Calculated properties

compound; space group; system; lab value; method; remark; result
4H-SnS₂; -; +2.25% [11̄00]/[0001] shear strain; SnS2 (P-3m1): electron mobility 18 cm²/(V s) (Hall mobility, n-type); PBEsol on HSE06 bands + SOC; -; isotropically averaged electron mobility μ_e at 300 K 89.77 cm2/V·s
ZrAuAl; F-43m; +2% biaxial strain in the (001) plane; -; PBEsol on HSE06 bands + SOC; -; "isotropically averaged electron mobility μ_e at 300 K 378.1 cm2/V·s; electron mobility μ_n (avg. in strained plane, T = 300 K) 399.6 cm2/V·s; μ_e,⊥(300 K) along the strain-plane normal 335.2 cm2/V·s; direction-averaged hole drift mobility at 300 K 977.1 cm2/V·s; average μ_h in the strain plane at 300 K 889.3 cm2/V·s; out-of-plane hole mobility at 300 K (normal to the strain plane) 1153 cm2/V·s"
alpha-AgGaO₂; R3̄m, no. 166; pressurized to 2.5 GPa; -; PBEsol on HSE06 bands + SOC; -; "isotropically averaged electron mobility μ_e at 300 K 236.2 cm2/V·s; basal-plane electron mobility at 300 K 182.3 cm2/V·s; mobility of electrons parallel to the c axis at T = 300 K 344.0 cm2/V·s; direction-averaged hole drift mobility at 300 K 30.62 cm2/V·s; μ_h in the basal plane at 300 K 31.13 cm2/V·s; c-axis μ_p at 300 K 29.60 cm2/V·s"
rhombohedral InTe; R3m, no. 160; (0001) in-plane biaxial strain of -1.5%; unstrained InTe (I4/mcm): hole mobility 150 cm²/(V s); PBEsol on HSE06 bands + SOC; -; "isotropically averaged electron mobility μ_e at 300 K 207.7 cm2/V·s; electron mobility μ_n (avg. in strained plane, T = 300 K) 184.0 cm2/V·s; μ_e,⊥(300 K) along the strain-plane normal 255.1 cm2/V·s; direction-averaged hole drift mobility at 300 K 259.8 cm2/V·s; average μ_h in the strain plane at 300 K 111.8 cm2/V·s; out-of-plane hole mobility at 300 K (normal to the strain plane) 555.9 cm2/V·s"
tetragonal AlBN₂; P4̄m2, no. 115; -; -; PBEsol on HSE06 bands + SOC; -; "isotropically averaged electron mobility μ_e at 300 K 663.4 cm2/V·s; basal-plane electron mobility at 300 K 779.7 cm2/V·s; mobility of electrons parallel to the c axis at T = 300 K 430.8 cm2/V·s; direction-averaged hole drift mobility at 300 K 93.64 cm2/V·s; μ_h in the basal plane at 300 K 106.7 cm2/V·s; c-axis μ_p at 300 K 67.47 cm2/V·s"
tetragonal Zn₂SeTe; P4̄m2, no. 115; -; -; PBEsol on HSE06 bands + SOC; doubtful; "isotropically averaged electron mobility μ_e at 300 K 793.6 cm2/V·s; basal-plane electron mobility at 300 K 769.6 cm2/V·s; mobility of electrons parallel to the c axis at T = 300 K 841.5 cm2/V·s; electron mobility μ_e in the loading direction at T = 300 K 841.5 cm2/V·s; mean transverse electron mobility (⊥ to the loading axis, 300 K) 769.6 cm2/V·s; direction-averaged hole drift mobility at 300 K 137.1 cm2/V·s"
Ga2AlP2As; P3m1; -; -; PBEsol on HSE06 bands + SOC; -; "isotropically averaged electron mobility μ_e at 300 K 277.7 cm2/V·s; basal-plane electron mobility at 300 K 276.8 cm2/V·s; mobility of electrons parallel to the c axis at T = 300 K 279.4 cm2/V·s; electron mobility μ_n (avg. in strained plane, T = 300 K) 276.8 cm2/V·s; μ_e,⊥(300 K) along the strain-plane normal 279.4 cm2/V·s; direction-averaged hole drift mobility at 300 K 253.5 cm2/V·s"
SnSi3; Pmmn; -; -; PBEsol on HSE06 bands + SOC; doubtful; "isotropically averaged electron mobility μ_e at 300 K 490.1 cm2/V·s; electron mobility μ_e in the loading direction at T = 300 K 336.9 cm2/V·s; mean transverse electron mobility (⊥ to the loading axis, 300 K) 566.7 cm2/V·s; direction-averaged hole drift mobility at 300 K 3021 cm2/V·s; hole mobility along the stress direction at 300 K 504.0 cm2/V·s; 300 K mobility of holes averaged over directions perpendicular to the stress 4279 cm2/V·s"
trigonal Zn₂MgO₃; P3̄m1, no. 164; -; -; PBEsol on HSE06 bands + SOC; -; "isotropically averaged electron mobility μ_e at 300 K 266.8 cm2/V·s; basal-plane electron mobility at 300 K 259.1 cm2/V·s; mobility of electrons parallel to the c axis at T = 300 K 282.4 cm2/V·s"